DFT results

With r2SCAN, we obtain for Sc6Sn2B (Fm-3m) a density of states at the Fermi level with spin-orbit coupling of 0.61 per eV per atom.